First-principles data

Crystal; Space group; Theory; Result
La2Cu2AsO2Te; P4mm; DFT (r2SCAN); density of states at the Fermi level with spin-orbit coupling 0.22 per eV per atom
Ca3PdSn3Bi2; P-62m; r2SCAN+rVV10; density of states at the Fermi level with spin-orbit coupling 0.43 per eV per atom
Y3Os4Ge13; Pm-3n; DFT (r2SCAN); density of states at the Fermi level with spin-orbit coupling 0.33 per eV per atom
Ca2IrPdAl4; Amm2; DFT (r2SCAN); density of states at the Fermi level with spin-orbit coupling 0.43 per eV per atom
TaNiPt2; Pmmn; DFT (r2SCAN); "density of states at the Fermi level with spin-orbit coupling 0.49 per eV per atom; atomization energy per atom with SOC 6.29 eV per atom"
Ca3La2Au4; P21/c; DFT (r2SCAN); density of states at the Fermi level with spin-orbit coupling 0.73 per eV per atom
Sc6PtP2S3; C2/m; DFT (r2SCAN); "density of states at the Fermi level with spin-orbit coupling 0.50 per eV per atom; atomization energy per atom with SOC 5.55 eV per atom"
double perovskite Ba2LuIrO6; -; DFT (r2SCAN); density of states at the Fermi level with spin-orbit coupling 0.27 per eV per atom